{"formula": "ZnHgSi2O6", "sg": "R3", "xc": "HSE12+SOC", "unit cell volume (hexagonal axes) [Å³]": 266.5, "number of formula units Z": 3}